First-principles data

With r²SCAN+rVV10, we obtain for YReNSeF2 (P-1) a mass density of 6.85 g/cm^3, an energy relative to competing phases of 89 meV atom⁻¹ and a cohesive energy of 5.92 eV per atom.
With r²SCAN, we obtain for Bi substituting for Pb (site 2 of 2) in LiIrPb2O6 (R3) (1 in 8) a ΔE_sub of -0.4 eV.
With rigid-ion Morse (force field), we obtain for BaCaTi2O6 (P4mm) (remark: doubtful) a mean atomic volume of 12 Å^3/atom.
With r²SCAN+rVV10 with HSE06 band edges, we obtain for the YF3(001)–Pb(001) interface a Schottky barrier height for electrons of 4.33 eV.